Simulation summary

Pt₈ZnMgAu₂ (space group Cm) by PBEsol => volume of the conventional unit cell (24 atoms) 366.5 Å³, volume per atom 15.27 Å³
Bi₂Ba₂O₇ (space group C2/m) by PBEsol => volume of the conventional unit cell 470.1 Å³, number of atoms in the cell 22, volume per atom 21.37 Å³
AlGaIn₂AsN₃ (space group Pm) by MACE-MPA-0 (machine-learned potential) => volume of the conventional unit cell 127.5 Å³, number of atoms in the cell 8
SnGaZn₅ (space group P4/mmm) by r2SCAN => volume of the conventional unit cell 124.1 Å³, number of formula units Z 1, volume per atom 17.73 Å³
PbSnCs₂I₆ (space group P4/mmm) by optB88-vdW => volume of the conventional unit cell 512.6 Å³, number of formula units Z 1
Fe5Cu4Pt (space group P4/mmm) by PBEsol => volume of the conventional unit cell 118.2 Å³, number of formula units Z 1
ScLuS₂Br₂ (space group Pmm2) by optB88-vdW => volume of the conventional unit cell (Z = 1) 159.3 Å³, volume per atom 26.56 Å³
CaLaAgCu (space group F-43m) by r2SCAN => volume of the conventional unit cell 397.3 Å³, number of formula units Z 4